Computed values

Calculations on P3ScSr3 (space group Pnma, orthorhombic) (at a temperature of 300 K) with r2SCAN+rVV10 yield a median free path (heat carriers) of 23 nm, a median speed (heat carriers) of 2.3 km/s and a median lifetime (heat carriers) of 9.6 ps. With r2SCAN+rVV10, we obtain for orthorhombic silicon diphosphide (space group Pnma, orthorhombic) (at a temperature of 300 K) a median free path (heat carriers) of 150 nm, a median speed (heat carriers) of 3.3 km/s and a median lifetime (heat carriers) of 40 ps. Calculations on Bi2ClO4Yb (space group P4/mmm, tetragonal) (at a temperature of 600 K) with r2SCAN yield a median free path (heat carriers) of 11 nm, a median speed (heat carriers) of 2.2 km/s and a median lifetime (heat carriers) of 5.2 ps. Calculations on O6TiV2 (space group Cm, monoclinic) (at a temperature of 300 K) with r2SCAN+U yield a median free path (heat carriers) of 58 nm, a median speed (heat carriers) of 3.9 km/s and a median lifetime (heat carriers) of 11 ps. Calculations on cobalt hydroxybromide (space group C2/m, monoclinic) (at a temperature of 300 K) with r2SCAN+U yield a median free path (heat carriers) of 25 nm, a median speed (heat carriers) of 2.5 km/s and a median lifetime (heat carriers) of 8.9 ps. With r2SCAN, we obtain for Gd2Si2O7 (space group P41212) (at 600 K) a median free path (heat carriers) of 19 nm, a median speed (heat carriers) of 2.6 km/s and a median lifetime (heat carriers) of 5.9 ps. With r2SCAN+rVV10, we obtain for Ac2Cl2Ge (space group P-3m1, trigonal) (at a temperature of 300 K) a median free path (heat carriers) of 43 nm, a median speed (heat carriers) of 1.9 km/s and a median lifetime (heat carriers) of 20 ps. Calculations on ClMoNa3O4 (space group P4/nmm, tetragonal) (at a temperature of 300 K) with r2SCAN yield a median free path (heat carriers) of 4.9 nm and a median speed (heat carriers) of 2.2 km/s.